According to r2SCAN, CaEu(CN2)Br2 [Cm] has a 2p orbital population per N atom (occupied states) of 4.0, an occupied N 2p band center relative to the valence band maximum of -5.89 eV, a 4p orbital population per Br atom (occupied states) of 5.5 and an occupied Br 4p band center relative to the valence band maximum of -5.05 eV.
At the MACE-MPA-0 (machine-learned potential) level, MgMnIrPt [F-43m] (remark: not the ground state) shows a modulus of rigidity (Hill average) of 47.09 GPa, a polycrystalline Young's modulus (Hill) of 129.2 GPa, an elastic stiffness constant C11 of 182.4 GPa, an elastic stiffness constant C12 of 162.0 GPa, an elastic stiffness constant C44 of 112.7 GPa and a polycrystalline Poisson's ratio ν (Hill average) of 0.372.